DFT results

Ba2ClO4V (Pbcm, #57) by r2SCAN → occupation n_5p per Ba atom 6.0, band center ε_5p − E_VBM of occupied Ba states -9.94 eV, occupation n_3d per V atom 3.0, band center ε_3d − E_VBM of occupied V states -2.53 eV, occupation n_2p per O atom 5.0, band center ε_2p − E_VBM of occupied O states -1.52 eV
monoclinic hafnium dioxide (P2_1/c, #14), Y_Hf-Ti_Hf associate by r2SCAN → ε(0/−) − E_v 0.05 eV, ε(−/2−) − E_v 3.63 eV, ε(2−/3−) − E_v 4.67 eV
NaSnP (sodium tin phosphide) (P6_3mc, #186), at 600 K by r2SCAN+rVV10 → cubic force at classical thermal amplitudes (% of harmonic) 29, percent 4-phonon contribution to τ⁻¹ of heat-carrying phonons 26, coherences' conductivity κ_C as a percentage of total lattice thermal conductivity 6
V2Os3Si2 (vanadium osmium silicide) (R3m, #160) by r2SCAN → mean net atomic charge of V from Bader analysis 1.26 e, mean net atomic charge of Os from Bader analysis -1.24 e, mean net atomic charge of Si from Bader analysis 0.59 e
ZrCu2P2 (zirconium copper phosphide) (P-3m1, #164) by r2SCAN → avg. on-site spring constant k of Zr 136 N/m, avg. on-site spring constant k of Cu 90 N/m, avg. on-site spring constant k of P 188 N/m
MoNi2Pt6 (C2/m) by r2SCAN → ratio of absorption cross-section to particle volume for a small sphere suspended in water at wavelengths of 400 to 700 nm 9.5 μm²/μm³, ratio of absorption cross-section to particle volume for a small sphere suspended in water at wavelengths of 700 to 1350 nm 2.2 μm²/μm³
intermetallic Rh5Pd (P4/mmm, #123) by r2SCAN → plasma frequency 7.65 eV, Fermi-surface rms average of v_F 4.60 ×10⁵ m/s, ρ_0λ product 4.24 ×10⁻¹⁶ Ω m², lowest free-carrier plasma energy 7.02 eV, plasma frequency along the direction where it is highest 7.95 eV, ρλ product along the best axis 3.88 ×10⁻¹⁶ Ω m²
Cs3K2CeF9 (cesium potassium cerium fluoride) (P-3m1, #164) by r2SCAN → DOS effective mass m_d* of the conduction band 37 m0, N_C (300 K) 5.6e+21 cm^-3, ΔE to next CB 0.25 eV, hole effective mass 18 m0, effective hole mass for density of states calculations 25 m0, effective valence band density of states (300 K) 3.1e+21 cm^-3